1. HfMo3V2N6 in P3m1: PBEsol+DMFT Sommerfeld parameter γ 21.04 mJ/(mol K²)
2. Mg$_{3}$Zr$_{2}$Ru in P4/mmm: PBEsol+DMFT Sommerfeld parameter γ 15.240 mJ/(mol K²)
3. ordered Ba$_{0.5}$Sr$_{1.5}$Cu in C2/m: r2SCAN+rVV10 E$_{hull}$ 25 meV per atom, cohesive energy per atom 2.73 eV/atom, DOS at the Fermi level 0.65 per eV per atom, γ$_{bare}$ 4.59 mJ/(mol K²), mass per unit volume 3.71 g cm⁻³
4. monoclinic Cs1 I8 Rb2 Th1 in P2/m, No. 10: r2SCAN+rVV10 E$_{hull}$ 23 meV per atom, cohesive energy per atom 3.18 eV/atom, DOS at the Fermi level 0.04 per eV per atom, γ$_{bare}$ 1.2 mJ/(mol K²), mass per unit volume 4.78 g cm⁻³, spin-orbit-corrected formation energy per atom -1.468 eV/atom
5. PdCuAg4 in C2/m: r2SCAN E$_{hull}$ 64 meV per atom, cohesive energy per atom 3.24 eV/atom, DOS at the Fermi level 0.28 per eV per atom, γ$_{bare}$ 3.96 mJ/(mol K²), mass per unit volume 10.45 g cm⁻³
6. Bi$_{2}$ScAlO$_{6}$ in R3: PET-OMAD-S (machine-learned potential) mean linear thermal expansivity at room temperature 7.795 ppm/°C, heat-capacity-weighted average of the mode Grüneisen parameters at room temperature 0.977, heat capacity C$_{p}$ at room temperature 201.7 J/(mol K), entropy at 298.15 K 223.9 J/(mol K)
7. Ta$_{4}$Ir$_{5}$Al in Pmmm: r2SCAN E$_{hull}$ 72 meV per atom, cohesive energy per atom 7.78 eV/atom, DOS at the Fermi level 0.62 per eV per atom, γ$_{bare}$ 14.6 mJ/(mol K²), mass per unit volume 18.32 g cm⁻³, spin-orbit-corrected formation energy per atom -0.679 eV/atom
8. Mg$_{2}$Rh$_{2}$Zn in P4/mbm: r2SCAN E$_{hull}$ 27 meV per atom, cohesive energy per atom 3.59 eV/atom, DOS at the Fermi level 0.37 per eV per atom, γ$_{bare}$ 4.40 mJ/(mol K²), mass per unit volume 6.62 g cm⁻³
9. Ca$_{3}$Au$_{2}$Ge$_{4}$ in C2/m: r2SCAN E$_{hull}$ 30 meV per atom, cohesive energy per atom 3.86 eV/atom, DOS at the Fermi level 0.40 per eV per atom, γ$_{bare}$ 8.55 mJ/(mol K²), mass per unit volume 6.50 g cm⁻³, spin-orbit-corrected formation energy per atom -0.696 eV/atom
10. LaRh$_{2}$GeN in Cmcm: r2SCAN E$_{hull}$ 74 meV per atom, cohesive energy per atom 5.54 eV/atom, DOS at the Fermi level 0.71 per eV per atom, γ$_{bare}$ 8.35 mJ/(mol K²), mass per unit volume 8.82 g cm⁻³
11. MnIr6Ga5 in Immm: r2SCAN E$_{hull}$ 0.0 meV per atom, cohesive energy per atom 5.49 eV/atom, DOS at the Fermi level 0.16 per eV per atom, γ$_{bare}$ 4.6 mJ/(mol K²), mass per unit volume 15.55 g cm⁻³, spin-orbit-corrected formation energy per atom -0.452 eV/atom
12. calcium acid pyrophosphate (CaH$_{2}$P$_{2}$O$_{7}$) in C2/c: r2SCAN C$_{v}$(50 K) 30 J/(mol K), C$_{v}$(100 K) 72 J/(mol K), C$_{v}$(200 K) 130 J/(mol K), C$_{v}$(298 K) 169 J/(mol K), C$_{v}$(600 K) 234 J/(mol K), C$_{v}$(1000 K) 266 J/(mol K)
13. Rh$_{6}$B$_{2}$P in C2/m: r2SCAN E$_{hull}$ 72 meV per atom, cohesive energy per atom 5.80 eV/atom, DOS at the Fermi level 0.37 per eV per atom, γ$_{bare}$ 7.92 mJ/(mol K²), mass per unit volume 9.72 g cm⁻³
14. Y$_{6}$Fe$_{2}$Pd in Immm: r2SCAN E$_{hull}$ 94 meV per atom, cohesive energy per atom 4.36 eV/atom, DOS at the Fermi level 0.81 per eV per atom, γ$_{bare}$ 17.19 mJ/(mol K²), mass per unit volume 5.55 g cm⁻³
15. CuAgSe$_{3}$ in C2: PBEsol+DMFT Sommerfeld parameter γ 5.845 mJ/(mol K²)
16. Sc$_{6}$PtAl$_{5}$ in Cmmm: r2SCAN E$_{hull}$ 57 meV per atom, cohesive energy per atom 4.57 eV/atom, DOS at the Fermi level 0.54 per eV per atom, γ$_{bare}$ 15.4 mJ/(mol K²), mass per unit volume 4.37 g cm⁻³, spin-orbit-corrected formation energy per atom -0.585 eV/atom
17. CoPdAu$_{2}$Sn$_{4}$ in C2/m, under biaxial strain of -0.8% in the (100) plane: PBEsol+DMFT Sommerfeld parameter γ 12.032 mJ/(mol K²)
18. Hf3Ni12Sn in P4/mmm: r2SCAN E$_{hull}$ 12 meV per atom, cohesive energy per atom 5.28 eV/atom, DOS at the Fermi level 0.10 per eV per atom, γ$_{bare}$ 3.8 mJ/(mol K²), mass per unit volume 11.22 g cm⁻³, spin-orbit-corrected formation energy per atom -0.401 eV/atom
19. In$_{2}$SnS in I-42d: r2SCAN+rVV10, harmonic, at constant volume harmonic heat capacity C$_{V}$ at 298 K (r2SCAN) 95.2 J/(mol K)
20. BaCeSe4 in C2/m: r2SCAN+rVV10 E$_{hull}$ 0.0 meV per atom, cohesive energy per atom 4.68 eV/atom, DOS at the Fermi level 0.53 per eV per atom, γ$_{bare}$ 7.44 mJ/(mol K²), mass per unit volume 5.83 g cm⁻³
21. ScAg2 in I4/mmm: r2SCAN 50 K vibrational entropy 15.0 J/(mol K), 100 K vibrational entropy 44.1 J/(mol K), 200 K vibrational entropy 87.6 J/(mol K), 298 K vibrational entropy 115.5 J/(mol K), 600 K vibrational entropy 166.8 J/(mol K), 1000 K vibrational entropy 204.6 J/(mol K)
22. LaRe$_{4}$GeSi in Amm2: r2SCAN E$_{hull}$ 0.0 meV per atom, cohesive energy per atom 6.51 eV/atom, DOS at the Fermi level 0.48 per eV per atom, γ$_{bare}$ 7.98 mJ/(mol K²), mass per unit volume 13.12 g cm⁻³, spin-orbit-corrected formation energy per atom -0.396 eV/atom
23. ScHfNi in P4/nmm, at the lattice parameters of YHfNi: PBEsol+DMFT Sommerfeld parameter γ 7.686 mJ/(mol K²)
24. thulium stannate (Tm$_{2}$Sn$_{2}$O$_{7}$) in Fd-3m: r2SCAN C$_{v}$(50 K) 38 J/(mol K), C$_{v}$(100 K) 94 J/(mol K), C$_{v}$(200 K) 170 J/(mol K), C$_{v}$(298 K) 212 J/(mol K), C$_{v}$(600 K) 255 J/(mol K), C$_{v}$(1000 K) 267 J/(mol K)